Computed values

The (0001) facet of BaAuP in #194 (outermost layer half a layer of AuP, subsurface Ba) was studied in r2SCAN+rVV10, where its average surface stress (f_xx + f_yy)/2 (positive in tension) equals -0.5 N/m.
The (0 1 0) facet of Sc₅TiN₆ in #12 (outermost layer Sc₂N₂, subsurface ScTiN₂) was studied in r2SCAN meta-GGA, where its average surface stress (f_xx + f_yy)/2 (positive in tension) equals 0.7 N/m.